{"formula": "TiCu3Te2", "sg": "R-3m", "xc": "HSE06+D3", "unit-cell volume (hexagonal axes) [Å³]": 319.3, "number of formula units Z": 3}
{"formula": "Ru2CrMg3", "sg": "I-4m2", "xc": "DFT-r2SCAN", "unit-cell volume (Z = 8) [Å³]": 808.3}
{"formula": "InTiC", "sg": "P4/nmm", "xc": "DFT-r2SCAN", "unit-cell volume (78 atoms) [Å³]": 1203, "volume per atom [Å³]": 15.42}
{"formula": "LaMoN3", "sg": "P21/m", "xc": "CHGNet 0.3.0 (machine-learned potential)", "unit-cell volume [Å³]": 171.2, "number of atoms in the cell": 10}
{"formula": "TbPmTl2Se4", "sg": "P2/m", "xc": "r2SCAN+rVV10", "unit-cell volume [Å³]": 234.4, "number of formula units Z": 1}
{"formula": "SrCa3", "sg": "Pm-3m", "xc": "DFT-PBEsol", "unit-cell volume [Å³]": 172.9, "number of formula units Z": 1}
{"formula": "IrSr3Ba", "sg": "Cmc2_1", "xc": "r2SCAN+rVV10", "unit-cell volume [Å³]": 911.0, "number of atoms in the cell": 20, "volume per atom [Å³]": 45.55}
{"formula": "HfTi2Ga", "sg": "Cmcm", "xc": "DFT-r2SCAN", "unit-cell volume [Å³]": 280.8, "number of atoms in the cell": 16}